Simulation summary

crystal, symmetry, case, theory, result
Ca2 Na2 Nb3 O12 Ru1, P21/m, "double counting: following, bands: r2scan, kelvin: 600", "r2SCAN+DMFT at 600 K, paramagnetic", charge gap of the paramagnetic DMFT solution 0.0 eV; largest long-lived local moment of the paramagnet along a single axis from dynamical mean-field theory 0.44 Bohr magnetons; largest equal-time local moment ⟨m_z²⟩^(1/2) from dynamical mean-field theory (DMFT) 1.36 Bohr magnetons
Ca2RhIn6, P-3m1, -, r²SCAN, density of states at the Fermi level 0.52 per eV per atom
CsOH·3H2O, P21/c, "K on Cs's site, in the growth that favours it most", r2SCAN+rVV10 with HSE06 band edges, formation energy (E_F = E_g/2) 0.26 eV
La4Al, C2/m, -, r²SCAN, main component V_zz of the EFG tensor at Al 1.12 ×10²¹ V/m²; Al NQCC (absolute value) 3.98 MHz; maximum aluminum nuclear quadrupole resonance (NQR) frequency 1.19 MHz